Simulation summary

With SevenNet-0 (machine-learned potential), we obtain for purple gold (Al<sub>2</sub>Au) a unit cell volume (Z = 4) of 223.0 Å³ and a volume per atom of 18.58 Å³.
With PBEsol, we obtain for NbSnTi<sub>2</sub> in Cmcm a cell volume V (16 atoms) of 279.7 Å³.